Compound & Space group & System & Theory & Remark & Result \\
\hline
KCuAlF6 & Pnma & - & r2SCAN shifted to the HSE06 gap & - & E$_{onset}$ (direct absorption, α = 1/μm) 4.82 eV; calculated absorption edge offset above E$_{g}$ 0.07 eV; E$_{onset}$ (direct absorption, α = 10/μm) 6.17 eV; direct-transition absorption coefficient α(589 nm) 0.00 per μm; limiting efficiency of a 0.5-micrometre-thick solar cell based on the direct absorption spectrum 0.0 % \\
tetragonal CuBO$_{2}$ & #122 & hole carriers & r2SCAN+SOC & The undoped crystal's own electrons and holes change the coefficient by 10 μV/K or more up to 10¹⁹ per cm³ at 900 K, and the second set's often at heavier doping and lower temperature too. Those values, of which some even have their sign reversed, hang on the gap, and on giving electrons and holes the same relaxation time. r2SCAN usually makes a gap too narrow. HSE06 gives these bands a gap of 2.85 eV; The holes are so heavy that they may hop rather than move in bands, which the calculation assumes & thermopower at 300 K for a doping level of 1e+18 cm⁻³ 831 μV K⁻¹; thermopower at 300 K for a doping level of 1e+19 cm⁻³ 633 μV K⁻¹; thermopower at 300 K for a doping level of 1e+20 cm⁻³ 436 μV K⁻¹; thermopower at 300 K for a doping level of 1e+21 cm⁻³ 244 μV K⁻¹ \\
triclinic Ag$_{5}$PdAl & #1 & - & HSE06 hybrid DFT & - & D(E) averaged from about 0.2 eV below to about 0.2 eV above E$_{F}$ 0.228 states/eV per atom \\
monoclinic Pd$_{8}$SnSi$_{2}$ & #12 & - & HSE06 hybrid DFT & - & calculated electronic band gap 0.00 eV \\
orthorhombic K$_{3}$ClF$_{2}$ & #71 & - & r2SCAN+rVV10 & - & atomic volume 23.2 A^3/atom \\
monoclinic Sr$_{8}$NiMn$_{2}$N$_{8}$ & #12 & - & r2SCAN meta-GGA & - & formation energy -0.84 eV per atom \\
monoclinic MgCd$_{2}$Te$_{3}$ & #9 & point defect Cd$_{Te}$, Wyck. 4a, frac. coords. 0.38 0.42 0.13 & DD-RSH-CAM & further charges may be stable & (+2/0) CTL above the VBM 1.45 eV; (+2/0) CTL below the CBM 1.18 eV; (0/-2) CTL above the VBM 2.51 eV; (0/-2) CTL below the CBM 0.12 eV \\
tetragonal V$_{3}$Cr$_{2}$Ga & #123 & - & r2SCAN meta-GGA & - & logarithmic volume derivative of the magnetic moment 3.93; hydrostatic bulk modulus 122 GPa \\